r2SCAN meta-GGA predicts that triclinic Ni13Rh2 (P-1) has a mean atomic volume of 11.1 A^3/atom.
r²SCAN+U gives tavorite LiFe(SO4)F (at a temperature of 300 K) a ρc_v of 2.52 MJ/(m³ K) and a Cv-weighted anharmonic phonon linewidth as % of frequency of 5.0.
r2SCAN meta-GGA gives B-V2O5 (C2/c) a second-order elastic constant C46 of 8.9 GPa.
r2SCAN meta-GGA predicts that tetragonal La3YMn4Si4 (P4mm) has a formation enthalpy of -0.62 eV/atom.
r2SCAN meta-GGA predicts that monoclinic Ga3AsS3 (Cm) has an EFG tensor eigenvalue Vzz for As of -5.25 ×10²¹ V/m², an As-site field-gradient asymmetry parameter of 0.77, an absolute value of the nuclear quadrupole coupling constant of arsenic of 39.5 MHz and a highest zero-field quadrupole resonance frequency of the As nuclei of 21.6 MHz.
r2SCAN meta-GGA gives tetragonal TiNb5Sb2 (P-4m2) an Im ε_inter at ħω = 3 eV of 21 and an Im ε_inter at ħω = 5 eV of 9.0.
r2SCAN meta-GGA predicts that orthorhombic Sr2SnS5 (P21212) has an effective mass of electrons along the crystallographic a axis of 0.34 m_0, a c-axis electron effective mass of 0.47 m_0 and an electron m* (∥ b) of 0.65 m_0.
HSE06+SOC gives hole carriers in orthorhombic Ge3Te2Se (Pmmn) a thermoelectric power (TEP) at 300 K with doping of 1e+18 per cubic centimetre of 377 μV/K, a thermoelectric power (TEP) at 300 K with doping of 1e+19 per cubic centimetre of 191 μV/K, a thermoelectric power (TEP) at 300 K with doping of 1e+20 per cubic centimetre of 71 μV/K and a thermoelectric power (TEP) at 300 K with doping of 1e+21 per cubic centimetre of 37 μV/K.